Simulation summary

compound, space group, system, functional, result, lab value
tetragonal Sr2FeTiO6, "P4/mmm, no. 123", -, r2SCAN+U, E above hull 10 meV per atom; density 5.32 g/cm³, -
hexagonal close-packed technetium, -, -, revTPSS, B_0 327 GPa, bulk modulus 281 GPa
orthorhombic lanthanum monosilicide (LaSi), "Pnma, no. 62", constrained to the ZrSi lattice, r2SCAN meta-GGA, average nearest-neighbor distance 2.482 Å; average La-site bond length (7 nearest neighbors) 2.841 Å, -
orthorhombic Cd2HgZnSTe3, "Amm2, no. 38", -, r2SCAN meta-GGA, maximum phonon frequency at Γ (simulation cell) 238.5 cm^-1; alloy formation enthalpy from the Amm2 parent compounds Cd3ZnSTe3 and Hg3ZnSTe3 -6.816 meV per atom, -